Crystal	Space group	Theory	Conventional cell volume [Å³]	Number of formula units Z
NiCO$_{5}$	P1, No. 1	rVV10	78.30	1